SrCaAu2Zn2 (space group Pmc21) (1 + 1 superlattice) was studied in DFT-r2SCAN, where its density of states N(E) averaged over approximately EF ± 0.4 eV equals 0.532 states/eV per atom.
An As substitutional on S (As_S) in monoclinic Ag2In2STe3 (space group C2, No. 5) (substituted fraction x = 1/4) was studied in DFT-r2SCAN, where its cell length a equals 14.02 Å, its b-axis lattice constant equals 6.361 Å, its length of lattice vector c equals 6.309 Å, its doped-site bond distance d_avg, averaged over the 4 nearest neighbours equals 2.573 Å and its volume change per atom equals 0.415 %.
Within MACE-MPA-0 (machine-learned potential), orthorhombic ZrTa2N4 (space group Cmcm, No. 63) is found to have a formation energy from the elements of -1.28 eV per atom.
Within DFT-r2SCAN, Hf6CoSb2 (space group P-62m) (remark: metallic, and in good metals electrons carry most of the heat) is found to have a bulk modulus divided by modulus of rigidity of 1.70, a longitudinal sound velocity of 4.38 km s⁻¹, a shear wave velocity of 2.52 km s⁻¹, a mean acoustic wave velocity of 2.79 km s⁻¹, a ΘD of 304 K and a minimal lattice thermal conductivity (k_min) of 0.70 W/(m·K).
orthorhombic MnSn2Te3 (space group Pnma, No. 62) was studied in r2SCAN+rVV10, where its separation of the two highest valence bands in the VBM spin channel equals 0.00 eV.
monoclinic Ba2CoInO5 (space group P2_1, No. 4) was studied in r2SCAN+U, where its density-of-states mass of conduction electrons equals 17 m_e, its effective density of states in the conduction band at room temperature equals 1.8e+21 cm^-3, its splitting between the lowest CB and the next like-spin CB equals 0.00 eV, its effective mass of holes equals 5.9 m_e, its density of states effective mass of holes equals 6.7 m_e and its NV (300 K) equals 4.4e+20 cm^-3.
Ca2Cu4Al5 (space group Fmmm) was studied in DFT-r2SCAN, where its theoretical VBM–CBM gap equals 0.00 eV.
monoclinic C10H4F2 (space group P2_1/c, No. 14) was studied in r2SCAN+rVV10, where its stiffness coefficient c44 equals 6.5 GPa, its stiffness coefficient c55 equals 3.4 GPa, its stiffness coefficient c66 equals 8.0 GPa, its stiffness coefficient c15 equals -0.2 GPa, its stiffness coefficient c25 equals -0.3 GPa and its stiffness coefficient c35 equals 0.8 GPa.
Within r2SCAN+rVV10, RbPdI2Br6 (space group P1) is found to have an energy above the convex hull of 103 meV/atom, a cohesive energy per atom of 2.21 eV per atom, a density of 4.22 g/cm³ and a formation enthalpy with spin-orbit coupling of -0.508 eV per atom.
Within r2SCAN+SOC, rhombohedral CrZrTi2S6 (space group R3, No. 146) is found to have a magnetic polarization J (spin only) of 0.23 T.
Within DFT-r2SCAN, rhombohedral Na2Pt(BO3)2 (space group R-3, No. 148) is found to have a nearest-neighbour bond length d(B–O) of 1.38 Å, a nearest-neighbour bond length d(Pt–O) of 2.02 Å and a nearest-neighbour bond length d(Na–O) of 2.27 Å.
monoclinic Bi2Se3 (space group C2/c, No. 15) was studied in rev-vdW-DF2, where its density equals 7.18 g/cm³ and its E_hull (compound itself excluded from the hull) equals 64 meV/atom. In the lab, Bi2Se3 (R-3m) shows a density of 7500 kg/m³.
Within DFT-r2SCAN, Sr6YAl(BO3)6 (space group R-3) is found to have a n(O 2p) per atom summed over filled states of 5.1 and a band center ε_2p − E_VBM of occupied O states of -2.32 eV.
orthorhombic Sr6ZnAl (space group Pmmm, No. 47) was studied in MACE-MPA-0 (machine-learned potential), where its mean atomic volume equals 41.7 Å³ per atom.
Zr2RuRh (space group P4/mmm) was studied in DFT-r2SCAN, where its average interband ε₂ between 800 and 2500 nm equals 32.
The (100) surface of Au3TaSe4 (space group P-43m) was studied in r2SCAN+rVV10 (remark: may be polar), where its specific surface energy equals 0.53 J m⁻².
Within DFT-r2SCAN, orthorhombic Y4GaSbS9 (space group Aea2, No. 41) is found to have a density-of-states mass of conduction electrons of 3.8 m_e, an effective density of states in the conduction band at room temperature of 1.8e+20 cm^-3, a spacing of the two lowest CBs of 0.00 eV, an effective mass of holes of 2.8 m_e, a density of states effective mass of holes of 5.1 m_e and a NV (300 K) of 2.9e+20 cm^-3.
rhombohedral RbNaBr2 (space group R-3m, No. 166) was studied in DFT-PBEsol, where its minimum optical phonon frequency ω_min at the Γ point (imaginary modes negative) equals 68.70 1/cm, its average high-frequency dielectric constant equals 2.783, its directionally averaged long-wavelength refractive index equals 1.668 and its Δn (ne − no) equals 0.014.
Within DFT-HSE06, monoclinic CsCrV2O7 (space group P2/c, No. 13) is found to have a theoretical smallest direct band-gap energy Eg,dir of 3.29 eV.
Within DFT-r2SCAN, orthorhombic Ba3Ga2SnSi (space group Imm2, No. 44) is found to have a zz component of the Sn electric-field-gradient tensor in its principal axis system of -8.31 ×10²¹ V/m², a η of the EFG at Sn of 0.80, a zz component of the Si electric-field-gradient tensor in its principal axis system of 2.67 ×10²¹ V/m² and a η of the EFG at Si of 0.77.
An O interstitial (O_i) in triclinic Ag2CuAsO4 (space group P1, No. 1) was studied in r2SCAN with HSE06 band edges (remark: further charges may be stable), where its emission linewidth at room temperature for hole capture by the -1 charge state equals 0.26 eV.
Within DFT-r2SCAN, rhombohedral Ca3Pt7B2 (space group R-3m, No. 166) is found to have a DOS at EF of 0.19 per eV per atom.
Nd on Pd's site in PdSeO4 (space group C2/c) was studied in DFT-HSE06 (remark: 4f levels left out), where its (+/−) defect level above the top of the valence band equals 1.99 eV and its (+/−) defect level below the bottom of the conduction band equals 1.31 eV.
Within DFT-r2SCAN, tetragonal Rh5In4Sn (space group P4/mmm, No. 123) is found to have an ε″ (interband, 0.5 eV) of 33, an ε″ (interband, 0.75 eV) of 18, an ε″ (interband, 1 eV) of 17, an ε″ (interband, 1.25 eV) of 15, an ε″ (interband, 1.5 eV) of 14 and an ε″ (interband, 2 eV) of 14.